Simulation summary

YHfNbO₆ [Pc]
functional: r2SCAN
net spin moment: 0.00 μB per atom

Sr3In2P4 [Pnnm]
functional: r2SCAN+rVV10, averaged at 300 K
direction-averaged hole mass: 0.48 m₀

MgHgIn [Pnma]
functional: r2SCAN
integrated solar absorptance A_sol of an optically flat surface: 16 %
quasi-static Q_LSPR (−ε_1/ε_2) at 250 nm: 3.06
reflectance R at λ = 250 nm: 79 %
light transmittance τ_v of a layer of thickness 10 nm under daylight illumination: 17 %
reflectance difference between polarizations at 250 nm: 3 points

TaTiMo₂ [P2/m]
functional: r2SCAN
computed band gap: 0.00 eV

Sc₂CrO₆ [C2/c]
functional: r2SCAN
net spin moment: 0.00 μB per atom

LiBaBi [P63/mmc]
functional: PBE
ρ_calc: 5.79 g cm⁻³
signed distance to the hull of all other phases (positive above): -87 meV/atom
E_coh: 2.87 eV atom⁻¹

4H-SiC, doped with 10^19.4 cm⁻³ Al, grown at 1700 °C with anion share 1 and 10^−1 bar of hydrogen
functional: HSE06 defect energies in mass action
remark: hydrogen from H2 or its compound with the anion, whichever gives it the lower chemical potential
log10 of the hole concentration in cm⁻³: 18.21
log₁₀(compensating charge density/cm⁻³): 15.42
supersaturation of the dopant: -0.175 eV

Ba₂NiIrO₆ [Fm3̄m], double counting: following, kelvin: 600
functional: PBEsol+DMFT at 600 K, paramagnetic
DMFT gap in the paramagnetic phase: 0.0 eV
maximum persistent local magnetic moment along one axis in the paramagnetic state (DMFT): 1.8 μB
largest equal-time local moment ⟨m_z²⟩^(1/2) from dynamical mean-field theory (DMFT): 1.87 μB

SrMg(CO₃)₂ [R3̄]
functional: an optimally tuned hybrid (PBE-based, with a spin-orbit correction)
computed E_g^dir − E_g (optimally tuned hybrid): 0.21 eV

HfRh₂In [Fm3̄m]
functional: PBEsol
E_form: -0.77 eV atom⁻¹

InI [Cmcm]
functional: HSE06@PBE
computed direct band gap: 1.831 eV

PtAg₂ [P3̄m1]
functional: PBEsol
ρ_calc: 14.33 g cm⁻³
average nearest-neighbor distance: 2.794 Å
lattice parameter a: 2.794 Å
lattice parameter c: 7.040 Å
average nearest-neighbor distance at the 12-coordinate Ag site: 2.822 Å

SrTiF₅ [P2₁/c]
functional: r2SCAN
E_form: -3.89 eV atom⁻¹

ThVB₄ [Cmmm]
functional: r2SCAN
net spin moment: 0.00 μB per atom

Na₂Te [Fm3̄m]
functional: r2SCAN
reciprocal of the direction-averaged inverse hole effective mass: 0.735 m₀

Ti₂HfC₃ [I4/mmm]
functional: PBEsol
incompressibility: 257 GPa

PbTiSe2 [R-3m]
functional: r2SCAN
volume: 25.2 A^3/atom

Ge4S2SeTe [Pm], Ga substituting for Ge (next to 2 S and 1 Se), 25% Ga
functional: rev-vdW-DF2
computed energy gap between occupied and unoccupied states: 0.000 eV

KTlO₂ [R3̄m]
functional: r2SCAN
volume: 15.7 A^3/atom

Sc₃BSn [Pm3̄m]
functional: PBEsol
ρ_calc: 4.497 g cm⁻³
average nearest-neighbor distance: 2.493 Å
lattice parameter a: 4.604 Å
average nearest-neighbor distance at the 12-coordinate Sn site: 3.256 Å
lab value: a = 4.571 Å (antiperovskite)

NaCuNiF₆ [P4₂nm]
functional: r2SCAN+U
ρ_calc: 4.16 g cm⁻³
signed distance to the hull of all other phases (positive above): 13 meV/atom

Ir₂B₃ [C2/m], uniaxial strain ε = +1.5% along [001]
functional: r2SCAN
lattice parameter a: 10.42 Å
b lattice parameter: 3.133 Å
lattice parameter c: 6.234 Å
ρ_calc: 13.61 g cm⁻³
average nearest-neighbor distance: 2.005 Å
smallest first-neighbour distance of boron: 1.798 Å

La₄Ac₂TlIn [I4/mmm]
functional: r2SCAN+rVV10
ρ_calc: 8.19 g cm⁻³
signed distance to the hull of all other phases (positive above): 45 meV/atom
E_coh: 4.01 eV atom⁻¹
electronic density of states at the Fermi level N(E_F): 1.57 per eV per atom

Sr₂Be₃O₅ [P321]
functional: r2SCAN
ρ_calc: 3.78 g cm⁻³
signed distance to the hull of all other phases (positive above): 19 meV/atom
E_coh: 5.89 eV atom⁻¹
lab value: Sr2Be3O5 (orthorhombic): density 3.84 g/cm³ (single crystal, directly measured density)